At the r2SCAN+D3(BJ) level, titanium disulphide in P6_3mc, hexagonal shows a unit cell volume (Z = 2) of 116.5 Å³. According to SevenNet-l3i5 (machine-learned potential), CoCu in Pm-3m, cubic has a unit cell volume of 23.38 Å³ and a number of atoms in the cell of 2. At the r2SCAN+rVV10 level, Ag6Au2Te3S in Imm2, orthorhombic shows a unit cell volume of 1100 Å³, a number of formula units Z of 4 and a volume per atom of 22.91 Å³. At the PBEsol level, Cu2HgSnSe3Te in Cm, monoclinic shows a unit cell volume of 406.5 Å³, a number of formula units Z of 2 and a volume per atom of 25.41 Å³. At the PW91 level, K5AgTe3 in P-62m, hexagonal shows a unit cell volume (9 atoms) of 398.7 Å³. According to r2SCAN, GaVO4 in I41md has a unit cell volume of 235.9 Å³ and a number of formula units Z of 4. At the r2SCAN level, Rb2KHfOF5 in I4mm, tetragonal shows a unit cell volume (20 atoms) of 379.2 Å³. According to MACE-MPA-0 (machine-learned potential), Sr2TiNbO6 in I4/m, tetragonal has a unit cell volume (20 atoms) of 258.2 Å³. According to SevenNet-0+D3(BJ) (machine-learned potential), Ga6ScInN8 in R-3m, rhombohedral has a unit cell volume (hexagonal axes) of 486.7 Å³ and a number of formula units Z of 3. At the PBEsol level, LaRhZn in P-62m, hexagonal shows a unit cell volume (9 atoms) of 179.6 Å³. At the r2SCAN level, GeSi3C6 in Cm, monoclinic shows a unit cell volume (20 atoms) of 195.4 Å³. According to EAM (force field), AlAg in Pmma has a unit cell volume (Z = 2) of 67.93 Å³. According to MACE-MPA-0 (machine-learned potential), Fe6CuNi in P4/mmm, tetragonal has a unit cell volume of 94.84 Å³ and a number of formula units Z of 1. According to r2SCAN+rVV10, SnCl4·3H2O in P21/c has a unit cell volume of 803.6 Å³, a number of formula units Z of 4 and a volume per atom of 14.35 Å³. According to r2SCAN+rVV10, Pt2O2(SeO3) in Cmcm has a unit cell volume (64 atoms) of 856.3 Å³ and a volume per atom of 13.38 Å³. According to HSE06, Hf3MoC4 in I4/mmm has a unit cell volume of 188.3 Å³, a number of atoms in the cell of 16 and a volume per atom of 11.77 Å³. According to PBEsol, Zr7Co6 in R-3m, rhombohedral has a unit cell volume (hexagonal axes, Z = 3) of 610.1 Å³. At the mBEEF level, CdAlInO4 in Imma shows a unit cell volume (Z = 4) of 342.5 Å³ and a volume per atom of 12.23 Å³. At the r2SCAN level, SrCdAsBr in Pmm2, orthorhombic shows a unit cell volume of 126.9 Å³ and a number of formula units Z of 1. At the vdW-DF-C09 level, Ta2CoNi3 in R-3m, rhombohedral shows a unit cell volume (hexagonal axes) of 223.5 Å³ and a number of atoms in the cell of 18. According to r2SCAN+rVV10, Cs2Hg3Cl8 in C2/m, monoclinic has a unit cell volume of 876.7 Å³ and a number of formula units Z of 2. According to r2SCAN+rVV10, Ag2Cu5 in I4/mmm has a unit cell volume (Z = 2) of 181.1 Å³. According to r2SCAN+U, Fe3(AsO4)2(O2)4 in P1, triclinic has a unit cell volume of 283.9 Å³ and a number of atoms in the cell of 21. According to r2SCAN, La2GaTe in R-3m, rhombohedral has a unit cell volume (hexagonal axes, Z = 3) of 396.0 Å³.